compound; symmetry; functional; result
YS2; P21/c; r2SCAN-L; "volume of the unit cell 240.1 Å³; number of atoms in the cell 12"
YZrIn; No. 194; DFT (r2SCAN); volume of the unit cell (Z = 2) 151.3 Å³
KNaLa₂Ti₄O₁₂; No. 44; MACE-MPA-0 (machine-learned potential); "volume of the unit cell 485.3 Å³; number of atoms in the cell 40"
La₁₂Co₅Ru; No. 12; r2SCAN+rVV10; "volume of the unit cell 1078 Å³; number of atoms in the cell 36; volume per atom 29.94 Å³"